Computed values

AgAuSn2Se4 (space group Fmm2); r2SCAN+rVV10; resistivity × MFP, worst axis 364 ×10⁻¹⁶ Ω m²
Ta-Fe-Pt compound Ta2Fe3Pt4 (space group C2/m); r²SCAN; resistivity × MFP, worst axis 21.8 ×10⁻¹⁶ Ω m²; charge-current spin polarization P_j 1 %
Fe6IrPt5 (space group Immm); r²SCAN; resistivity × MFP, worst axis 30.4 ×10⁻¹⁶ Ω m²
lanthanum cobalt silicide (LaCo8Si5) (space group I4/mcm); r²SCAN; resistivity × MFP, worst axis 37.4 ×10⁻¹⁶ Ω m²; charge-current spin polarization P_j 95 %
Ca-Ag-Zn compound CaAgZn (space group Imm2); r²SCAN; resistivity × MFP, worst axis 17.8 ×10⁻¹⁶ Ω m²
Y-Cu-Ga compound YCu2Ga3 (space group C2/m); r²SCAN; resistivity × MFP, worst axis 28.8 ×10⁻¹⁶ Ω m²
La2Rh3IrSb4 (space group P-4m2); r²SCAN; resistivity × MFP, worst axis 27.8 ×10⁻¹⁶ Ω m²; charge-current spin polarization P_j 7 %
Ti3Ru4Ge (space group Pmmm); r²SCAN; resistivity × MFP, worst axis 61.0 ×10⁻¹⁶ Ω m²
Cu-In compound Cu3In (space group Pmmn); r²SCAN; resistivity × MFP, worst axis 9.02 ×10⁻¹⁶ Ω m²
Ti2NiIr2CuAl2 (space group P-4m2); r²SCAN; resistivity × MFP, worst axis 24.7 ×10⁻¹⁶ Ω m²
Y-Sc-Hf compound YSc3Hf (space group Pmma); r²SCAN; resistivity × MFP, worst axis 90.8 ×10⁻¹⁶ Ω m²
SrMg2Al (space group Cmcm); r²SCAN; resistivity × MFP, worst axis 32.6 ×10⁻¹⁶ Ω m²